Simulation summary

Task: estimate the r²SCANh result for FeVO4 (P-1).
Answer: magnetization M 0.00 μB/atom

Task: estimate the DFT-r2SCAN result for Co2CuAl (No. 123).
Answer: magnetization M 0.60 μB/atom

Q: What does r²SCAN+rVV10 give for InAlSe2 (No. 15)?
A: The magnetization M is 0.00 μB/atom.

Q: What does DFT-r2SCAN give for La3CS2 (C2/m)?
A: The magnetization M is 0.00 μB/atom.

Task: estimate the DFT-r2SCAN result for BaLaMg2 (P4/mmm).
Answer: magnetization M 0.06 μB/atom

Task: estimate the r²SCAN+U result for Mn3Fe(PO4)4 (Cm).
Answer: magnetization M 0.00 μB/atom

Task: estimate the DFT-r2SCAN result for Pa2UO7 (No. 166).
Answer: magnetization M 0.20 μB/atom

Q: What does DFT-r2SCAN give for CdZnGa3As3S2 (Pmn21)?
A: The magnetization M is 0.00 μB/atom.

Q: What does DFT-r2SCAN give for Nb2FePt (No. 123)?
A: The magnetization M is 0.36 μB/atom.

Task: estimate the DFT-r2SCAN result for La3Mg4Sn4 (No. 71).
Answer: magnetization M 0.06 μB/atom

Q: What does DFT-r2SCAN give for Ni4Au3 (I4/mmm)?
A: The magnetization M is 0.00 μB/atom.

Task: estimate the DFT-r2SCAN result for Ni2FeS4 (Imma).
Answer: magnetization M 0.19 μB/atom

Q: What does r²SCAN+U give for Cs2Cr(NO3)5 (No. 154)?
A: The magnetization M is 0.13 μB/atom.

Q: What does DFT-r2SCAN give for Li3Sc2Al15 (No. 166)?
A: The magnetization M is 0.00 μB/atom.

Q: What does vdW-DF give for NiPtAl2 (P4/mmm) (on the lattice of RhPtAl2)?
A: The magnetization M is 0.00 μB/atom.

Q: What does r²SCAN+U+rVV10 give for TlMnAuCl6 (No. 5)?
A: The magnetization M is 0.00 μB/atom.

Task: estimate the r²SCAN+rVV10 result for Al2MoO6 (No. 14).
Answer: magnetization M 0.00 μB/atom

Task: estimate the optB86b-vdW result for Nb3MoS8 (Pm).
Answer: magnetization M 0.00 μB/atom

Task: estimate the DFT-r2SCAN result for Ni9Ga2Ge (No. 123).
Answer: magnetization M 0.19 μB/atom

Task: estimate the r²SCAN+U+rVV10 result for K3Mn2I8 (No. 166).
Answer: magnetization M 0.69 μB/atom

Q: What does DFT-r2SCAN give for MnAl5 (No. 140)?
A: The magnetization M is 0.00 μB/atom.

Task: estimate the DFT-r2SCAN result for Rh8Sn (No. 139) (remark: the magnetic order is undecided).
Answer: magnetization M 0.23 μB/atom

Q: What does DFT-r2SCAN give for Rh2In2Sn (No. 116)?
A: The magnetization M is 0.00 μB/atom.

Task: estimate the DFT-r2SCAN result for Y6FeBi2 (No. 189) (on the lattice of Y6FeSb2).
Answer: magnetization M 0.05 μB/atom

Q: What does DFT-r2SCAN give for Mn7Ru6 (No. 5)?
A: The magnetization M is 0.00 μB/atom.

Q: What does r²SCAN+U give for Ac3Ni2ScO9 (P-3m1)?
A: The magnetization M is 0.13 μB/atom.

Q: What does AM05+SOC give for Co2B (No. 140) (+1.6% biaxial strain in the (001) plane)?
A: The magnetization M is 0.65 μB/atom.
In experiments on unstrained Co2B (Al2Cu type, I4/mcm), the saturation moment per atom is 0.507 μB (bulk magnetic measurements).

Q: What does DFT-r2SCAN give for Ti2SiN (No. 194)?
A: The magnetization M is 0.00 μB/atom.

Task: estimate the DFT-HSE06 result for K2Ag4S3 (C2/m).
Answer: magnetization M 0.00 μB/atom

Q: What does r²SCAN+rVV10 give for NbVW2S8 (No. 25)?
A: The magnetization M is 0.00 μB/atom.

Task: estimate the DFT-r2SCAN result for Rh2Cu (P-3m1).
Answer: magnetization M 0.00 μB/atom

Task: estimate the DFT-PBEsol result for Fe2Pd3 (Cmcm) (spins up-up-down-down).
Answer: magnetization M 0.00 μB/atom